DFT results

Crystal & Symmetry & System & Method & Result \\
\hline
orthorhombic MnNi₅ & Cmmm, #65 & at the lattice parameters of TaNi₅ & HSE06 hybrid DFT & calculated band-gap energy 0.00 eV \\
SrY2O4 & Pnma & - & r2SCAN meta-GGA & average electron effective mass 0.82 m₀ \\
rhombohedral CeEuP₂ & R-3m, #166 & - & r²SCAN+rVV10 & volume-specific absorption cross-section σ_abs/V of a small sphere in H₂O (400–700 nm) 17 μm²/μm³; volume-specific absorption cross-section σ_abs/V of a small sphere in H₂O (700–1350 nm) 4.5 μm²/μm³ \\
orthorhombic U₃Fe₂Si₇ & Cmmm, #65 & - & r2SCAN meta-GGA & reflectivity at 450 nm 48 %; reflectivity at 550 nm 52 %; reflectivity at 633 nm 54 %; reflectivity at 650 nm 54 % \\
Ga2AlN3 & Imm2 & - & r²SCAN+D4 & magnetization M 0.00 μB/atom \\
trinickel aluminide contact to aluminum nitride (000-1) & - & - & r2SCAN meta-GGA & specific interfacial energy 2.19 J m-2 \\
orthorhombic Na₂Hg₃S₄ & Pbca, #61 & - & r2SCAN meta-GGA & average electron effective mass 0.48 m₀ \\
Ba3Fe2Ge4O14 & C2 & - & r²SCAN+U & elastic constant C11 145 GPa; elastic constant C12 66.5 GPa; elastic constant C13 67.7 GPa; elastic constant C22 109 GPa; elastic constant C23 77.0 GPa; elastic constant C33 160 GPa \\